Simulation summary

orthorhombic scandium indium nitride Sc2InN3 [Immm] / PBEsol / unit cell volume: 140.0 Å³ / number of atoms in the cell: 12
tetragonal Cu-Al compound CuAl3 [P4/mmm] / EAM (force field) / unit cell volume (4 atoms): 62.18 Å³
tetragonal Nb-Ag compound NbAg3 [P4/nmm] / r²SCAN (remark: doubtful: two programs disagree under PBEsol) / volume of the unit cell (Z = 2): 142.0 Å³
clausthalite (lead selenide) / LDA / unit cell volume: 220.0 Å³ / number of formula units Z: 4 / volume per atom: 27.50 Å³
Pd2Sn [Pnma] / PBEsol / conventional cell volume: 197.3 Å³ / number of formula units Z: 4
orthorhombic Cd2Sn2S3Te [Amm2] / rVV10 / unit cell volume: 410.3 Å³ / number of atoms in the cell: 16
orthorhombic Mg5SeS2Te2 [Imm2] / PBEsol / unit cell volume: 542.6 Å³ / number of atoms in the cell: 20
K3Sb [P63/mmc] / PET-MAD-S 1.6 (machine-learned potential) / unit cell volume: 346.0 Å³ / number of atoms in the cell: 8
orthorhombic lithium manganese scandium oxide LiMn2ScO4 [Cmmm] / r²SCAN+U / cell volume V (16 atoms): 169.9 Å³
monoclinic magnesium yttrium rhodium silicide MgYRh2Si2 [C2/m] / PET-OMat-S (machine-learned potential) / cell volume V: 203.8 Å³ / number of formula units Z: 2
monoclinic rubidium radium oxide Rb2Ra2O3 [C2/m] / r²SCAN / unit cell volume: 380.3 Å³ / number of formula units Z: 2 / volume per atom: 27.16 Å³
tetragonal In2GaAsSb2 [P-4m2] / r²SCAN+SOC / unit cell volume (Z = 2): 369.6 Å³ / volume per atom: 30.80 Å³
trigonal Cs2Ca4SiAs2 [P-3m1] / r²SCAN / unit cell volume: 331.3 Å³ / number of formula units Z: 1 / volume per atom: 36.81 Å³
trigonal In4Al2PSb5 [P3m1] / OFR2 / unit cell volume: 372.0 Å³ / number of formula units Z: 1 / volume per atom: 31.00 Å³
orthorhombic nickel aluminum silicide NiAlSi [Ima2] / r²SCAN / cell volume (Z = 4): 154.1 Å³
PdPbF6 [R-3] / PBEsol (remark: doubtful: two programs disagree under PBEsol) / cell volume V (hexagonal axes): 389.5 Å³ / number of atoms in the cell: 24